Simulation summary

CaPbCu2F8 (space group I-4) | r2SCAN meta-GGA | computed smallest direct band-gap energy Eg,dir 1.72 eV | computed band gap with SOC 1.64 eV
LiAgPdF6 (space group P-31c) | HSE06 hybrid DFT | computed smallest direct band-gap energy Eg,dir 2.17 eV | computed band gap with SOC 2.13 eV